largely disordered HfLu on top of a-HfO2, with 7 interfacial O atoms per nm² / r2SCAN with HSE06 band edges (remark: a learned potential made the glass; doubtful) / Schottky barrier height for holes 4.67 eV
crystalline CuNi on top of a-HfO2, with 7 interfacial O atoms per nm² / r2SCAN with HSE06 band edges (remark: a learned potential made the glass; doubtful) / Schottky barrier height for holes 1.856 eV